a dielectric-dependent hybrid + SOC gives the interface of KTaO3 with NaTa0.25Nb0.75O3 on a (001) KTaO3 substrate (remark: this method failed a lab check: barrier for electrons) a conduction-band edge of NaTa0.25Nb0.75O3 above that of KTaO3 of -0.341 eV.
r²SCAN gives Mg2AgGaAl [P21/m] an Im ε_inter at ħω = 0.5 eV of 63, an Im ε_inter at ħω = 0.75 eV of 48, an Im ε_inter at ħω = 1 eV of 33, an Im ε_inter at ħω = 1.25 eV of 33, an Im ε_inter at ħω = 1.5 eV of 38 and an Im ε_inter at ħω = 2 eV of 44.
r²SCAN gives Cs4Cu3F10 [C2, No. 5] an averaged Cs self-IFC of 37 N/m, an averaged Cu self-IFC of 237 N/m and an averaged F self-IFC of 85 N/m.
r2SCAN+rVV10 predicts that Ba7InSb2O2 [I4/mmm, No. 139] has a DOS at E_F with SOC of 0.12 per eV per atom.
r²SCAN predicts that LiEuBS3 [Pnma] has a net magnetization of 0.70 T.
r2SCAN+D4 predicts that B2 TiCo [Pm-3m] has a volume of 13 Å³ per atom.
r²SCAN predicts that Mg2CuAu4Sn [R-3m, No. 166] has an average Bader volume per Mg atom of 5.6 Å³, an average Bader volume per Cu atom of 12.2 Å³, an average Bader volume per Au atom of 24.3 Å³ and an average Bader volume per Sn atom of 19.9 Å³.
HSEsol gives CaAgSCl [R-3m, No. 166] a theoretical VBM–CBM gap of 2.8 eV.
HSE06 gives Ta4CuPtAl4 [Amm2, No. 38] a theoretical VBM–CBM gap of 0.0 eV.
r2SCAN+U+rVV10 predicts that KTi2Br6 [C2/m] has an average Bader volume per K atom of 22.1 Å³, an average Bader volume per Ti atom of 11.3 Å³ and an average Bader volume per Br atom of 38.2 Å³.
r2SCAN+rVV10 predicts that ordered NaSn0.5Ge0.5Cl3 [R3, No. 146] has a theoretical VBM–CBM gap of 3.8 eV.
r²SCAN gives Mg3RhGa2 [Immm] an elastic stiffness C11 of 86.3 GPa, an elastic stiffness C12 of 57.1 GPa, an elastic stiffness C13 of 79.0 GPa, an elastic stiffness C22 of 132 GPa, an elastic stiffness C23 of 30.3 GPa and an elastic stiffness C33 of 111 GPa.
r²SCAN predicts that La4CoSn [C2/m, No. 12] has a modulus of rigidity of 16 GPa and a Young's modulus of 41 GPa.
r2SCAN+rVV10 predicts that I41/amd Sn(100) on Imma Zn2SnO4(001) [spinel (100)] (remark: this method failed a lab check: work of separation) has a work per unit area to separate the interface into two free surfaces of 1.00 J m⁻².
r²SCAN gives Y2PtCu [Amm2, No. 38] a formation energy of -0.9 eV per atom.
r²SCAN predicts that ordered In0.5Al0.25Ga0.25Te [C2, No. 5] has a lowest ω_opt(Γ) (< 0 if imaginary) of 27.57 1/cm.
r²SCAN predicts that Ca2RhCuN [P4/mmm, No. 123] has a V_zz at the Ca nucleus of -4.81 ×10²¹ V/m², an asymmetry parameter of the electric field gradient at Ca of 0.48, a magnitude of the Ca quadrupole coupling constant of 4.74 MHz, a highest pure quadrupole resonance frequency of calcium of 0.993 MHz, a V_zz at the Rh nucleus of -15.3 ×10²¹ V/m² and an asymmetry parameter of the electric field gradient at Rh of 0.00.
r²SCAN predicts that LaIrIn [P-62m, No. 189] has a V_zz at the La nucleus of 5.84 ×10²¹ V/m², an asymmetry parameter of the electric field gradient at La of 0.83, a magnitude of the La quadrupole coupling constant of 29.1 MHz, a highest pure quadrupole resonance frequency of lanthanum of 5.77 MHz, a V_zz at the In nucleus of 5.41 ×10²¹ V/m² and an asymmetry parameter of the electric field gradient at In of 0.13.
r²SCAN gives K2BeF4 (potassium tetrafluoroberyllate) [Pnma, No. 62] a formation energy of -3.3 eV per atom.
r2SCAN+U predicts that BaCu4VO(PO4)4 [P4212] has a formation energy relative to the convex hull of 0.0 meV per atom and a crystallographic density D_x of 4.24 g cm⁻³.
GAM gives Ag3CuAl2(110) surface [P4mm, No. 99] (8.6 Å thin film) a vacuum work function of 4.2 eV.
r²SCAN predicts that Sr10(PO4)6S [P-3, No. 147] (T = 300 K) has a lattice thermal conductivity κ_L of 1.0 W/m·K, an isotopically pure κ_ph of 1.0 W/m·K, a lattice thermal conductivity at a crystallite size of 100 nm of 0.93 W/m·K, a thermal diffusivity α (lattice only) of 0.50 mm²/s and an isochoric volumetric heat capacity of 2.02 MJ/(m³ K).
r2SCAN+rVV10 predicts that Ba2Sn2Bi [Cmmm] has a modulus of rigidity of 17 GPa and a Young's modulus of 45 GPa.
HSE06 predicts that the (La_{Hf}–H_{i}) defect complex in monoclinic hafnium oxide (remark: shallow levels aren't counted) has a min. stable charge state of -2 e.